DFT results

Sc₂InS (P6₃/mmc) by r2SCAN+rVV10 → V/N 21 Å^3/atom
NaOsH₂Br₈ (C2/m) by r2SCAN+rVV10 → Na-site V_zz -0.31 ×10²¹ V/m², size of the Na NMR quadrupolar coupling C_Q 0.782 MHz, highest-frequency Na NQR line 0.391 MHz, H-site V_zz 1.60 ×10²¹ V/m², EFG asymmetry parameter η at the H site 0.04
barium indate (Ba₂In₂O₅) (I-42m) by r²SCAN → average Bader charge of Ba 1.55 e, average Bader charge of In 1.83 e, average Bader charge of O -1.35 e
BaAl₂Si₂ (I4/mmm) by r²SCAN → TCR at 300 K 0.38 % per K, volume resistivity at 77 K 5.2 μΩ cm, 8 nm wire resistivity at 300 K along the best of three axes 66 μΩ cm, current-weighted average electron MFP ⟨ℓ⟩ at 300 K 12 nm, Drude lifetime τ_D at T = 300 K 16 fs, electronic thermal conductivity κ_e at 300 K estimated using the Wiedemann-Franz law 21 W m⁻¹ K⁻¹
rocksalt calcium selenide (Fm-3m), substitutional Br impurity at the Se site, in the growth that favours it most by r2SCAN+rVV10 with HSE06 band edges → defect formation energy at the valence band maximum (q = +1) -2.73 eV, defect formation energy at the valence band maximum (q = 0) 0.19 eV
gallium monoxide (GaO) (Imm2) by r²SCAN (remark: signs depend on the cell's orientation) → electronic contribution to the electro-optic coefficient r33 -0.17 pm/V, electronic contribution to the electro-optic coefficient r51 0.84 pm/V, electronic contribution to the electro-optic coefficient r13 0.73 pm/V, electronic contribution to the electro-optic coefficient r23 0.44 pm/V, electronic contribution to the electro-optic coefficient r42 0.56 pm/V
CaAgBi (P6₃mc), substitutional Pm impurity at the Ca site, in the growth that favours it most by r2SCAN+rVV10 with HSE06 band edges → defect formation energy at the valence band maximum (q = +1) 0.78 eV, defect formation energy at the valence band maximum (q = 0) 0.90 eV
Ba₆Sc₂Ga₄O₁₅ (P2/c) by G0W0 with spin-orbit coupling → calculated band gap E_g 5.7 eV
beta-dicalcium silicate (P2₁/c) by r²SCAN → largest phonon frequency in the Brillouin zone 1059 cm^-1, highest zone-center longitudinal optical phonon frequency 1059 cm^-1, DOS-weighted average phonon frequency ω_av 406 cm^-1, Debye temperature θ_D from the average phonon frequency 779 K, width of the widest forbidden frequency range between phonon bands 281 cm^-1, zero-point energy 75.5 meV per atom
La4Zn2O (I4/mmm) by r²SCAN → closest La–O contact distance 2.53 Å, closest La–Zn contact distance 2.90 Å
Ca2MgRh4Ga3 (P-4m2) by r²SCAN → Rh 4d electron count per atom (filled states) 8.6, centroid of the occupied Rh 4d PDOS (E_F = 0) -2.10 eV, Ga 4s electron count per atom (filled states) 1.3, centroid of the occupied Ga 4s PDOS (E_F = 0) -6.69 eV, Ga 4p electron count per atom (filled states) 2.3, centroid of the occupied Ga 4p PDOS (E_F = 0) -2.81 eV
Pd₈InGa₂ (Immm) by r²SCAN → size of the Ga NMR quadrupolar coupling C_Q 9.77 MHz, highest-frequency Ga NQR line 5.46 MHz
BaAg₂ZrS₄ (I222) by HSE06 → optical dielectric constant 6.03, index of refraction (n) 2.46, linear birefringence 0.076, below-bandgap Fresnel reflectance 0.177, optical polarizability 29.6 Å³ per formula unit
Be₂Ge₂AsP₃ (C2), substitutional O impurity at the P site, site 2b at 0 0.78 0.5, in the growth that favours it most by r2SCAN with HSE06 band edges → defect formation energy at the valence band maximum (q = +1) 3.42 eV, defect formation energy at the valence band maximum (q = 0) 3.66 eV, defect formation energy at the valence band maximum (q = -1) 4.53 eV, defect formation energy at the valence band maximum (q = -2) 6.19 eV, defect formation energy at the valence band maximum (q = -3) 8.00 eV
Al₅B₂P₂As₅ (R3m) by PET-MAD-S 1.6 (machine-learned potential) → min. optical phonon freq. at Γ (imag. as negative) 46.09 cm^-1
scacchite (manganese chloride) (R-3m) by r2SCAN+U+rVV10 → second-order elastic constant C11 68.7 GPa, second-order elastic constant C12 21.7 GPa, second-order elastic constant C13 10.4 GPa, second-order elastic constant C33 26.0 GPa, second-order elastic constant C44 6.6 GPa, second-order elastic constant C14 -1.7 GPa